r²SCAN with HSE06 band edges predicts that Al substituting for Hf (Al(Hf)) in Hf3GeO8 (I-42m) (4d site at (0, 0.5, 0.25)) has an unpaired electron count at charge +1 of 0.00, an unpaired electron count at charge 0 of 1 and an unpaired electron count at charge -1 of 0.00.

r²SCAN with HSE06 band edges gives Nb substituting for Hf (Nb(Hf)) in ordered Sr0.25Ca0.75HfO3 (Pm) (Wyckoff 2c, x = 0.49, y = 0.25, z = 0.96) (remark: further charges may be stable) an unpaired electron count at charge +1 of 0.00, an unpaired electron count at charge 0 of 1, an unpaired electron count at charge -1 of 2 and an unpaired electron count at charge -2 of 3.

r²SCAN with HSE06 band edges predicts that Na substituting for Cs (Na(Cs)) in Cs2I4O11 (P2_1/c) (Wyckoff position 4e at (0.12, 0.25, 0.06)) has an unpaired electron count at charge +4 of 2, an unpaired electron count at charge 0 of 0.00 and an unpaired electron count at charge -2 of 0.00.

r²SCAN+rVV10 with HSE06 band edges predicts that F substituting for Se (F(Se)) in ordered W0.5Mo0.5SeS (P-6m2) has an unpaired electron count at charge +1 of 0.00 and an unpaired electron count at charge 0 of 1.

r²SCAN+rVV10 with HSE06 band edges predicts that the Cd self-interstitial (Cd(i)) in ordered Mg0.5Cd0.5Te (P3m1) (remark: further charges may be stable) has an unpaired electron count at charge +2 of 0.00, an unpaired electron count at charge +1 of 1 and an unpaired electron count at charge 0 of 0.00.

r²SCAN+rVV10 with HSE06 band edges predicts that In on Se's site in BaIn2Se4 (Fddd) (site 32h at 0.02 0.09 0.75) (remark: further charges may be stable) has an unpaired electron count at charge +3 of 0.00, an unpaired electron count at charge +2 of 1, an unpaired electron count at charge +1 of 0.00 and an unpaired electron count at charge -1 of 0.00.

r²SCAN with HSE06 band edges gives Al substituting for Zn (Al(Zn)) in Sr2ZnWO6 (P2_1/c) (remark: further charges may be stable; The perfect crystal gains by a distortion that a defect or a carrier set off in another calculation, so it is probably unstable at 0 K, and these numbers are for the undistorted form) an unpaired electron count at charge +1 of 0.00 and an unpaired electron count at charge 0 of 1.

r²SCAN with HSE06 band edges predicts that the O self-interstitial (O(i)) in ilmenite-type CaSnO3 (remark: further charges may be stable) has an unpaired electron count at charge +3 of 1, an unpaired electron count at charge +1 of 1, an unpaired electron count at charge 0 of 0.00, an unpaired electron count at charge -1 of 1 and an unpaired electron count at charge -2 of 0.00.

r²SCAN with HSE06 band edges gives Cr substituting for Sn (Cr(Sn)) in Ca2Al2Sn2O9 (Pbcn) an unpaired electron count at charge +2 of 0.00, an unpaired electron count at charge +1 of 1, an unpaired electron count at charge 0 of 2 and an unpaired electron count at charge -1 of 3.

r²SCAN+rVV10 with HSE06 band edges predicts that N substituting for Se (N(Se)) in ordered SiSe1.5S0.5 (Cm) (at (0.37, 0, 0.09), Wyckoff 2a) (remark: further charges may be stable) has an unpaired electron count at charge 0 of 1 and an unpaired electron count at charge -1 of 0.00.

r²SCAN with HSE06 band edges predicts that F substituting for O (F(O)) in Ca6HfO8 (Fm-3m) (Wyckoff position 24e at (0.22, 0, 0)) (remark: further charges may be stable) has an unpaired electron count at charge +1 of 0.00 and an unpaired electron count at charge 0 of 1.

r²SCAN with HSE06 band edges gives C on O's site in Sm(SeO3)Cl (Pnma) (site 4c at 0.25 0.25 0.81) (remark: further charges may be stable) an unpaired electron count at charge +3 of 1, an unpaired electron count at charge +2 of 0.00, an unpaired electron count at charge +1 of 1 and an unpaired electron count at charge 0 of 0.00.